Within r²SCAN, P as a dilute alloying solute in Ga1 Pt3 Si5 [Pmn21] is found to have an enthalpy of solution of P at saturation of 0.13 eV, a P impurity relaxation volume Ω_rel of -4.2 Å³ and a solution enthalpy difference (at saturation minus from the element) of 0.69 eV.
Ca-doped SiO2 glass (5 cation % Ca) was studied in r2SCAN+rVV10 (remark: a learned potential made the glass; this method failed its lab check; its conductivities tend to be low), where its Allen-Feldman thermal conductivity at 600 K equals 1.16 W/(m·K).
Mg1 Rh2 Y3 [P4/mmm] was studied in r²SCAN, where its reflectivity for light of wavelength 450 nm equals 41 %, its reflectivity for light of wavelength 550 nm equals 41 %, its reflectivity for light of wavelength 633 nm equals 47 % and its reflectivity for light of wavelength 650 nm equals 50 %.
Within r2SCAN+rVV10, Nb3Se4(10-10) covered by ZrC(100) is found to have a W_sep of 1.77 J/m2, a closest atomic contact across the interface of 2.10 Å and a work function of the film minus that of the substrate of 0.53 eV.